DFT results

We ran r²SCAN on ScBi3Ru2O9 [C2/m] (at 15 GPa) and found that its maximum first-shell Bi–neighbour separation r_max is 2.967 Å and its volumetric change is -8.136 %.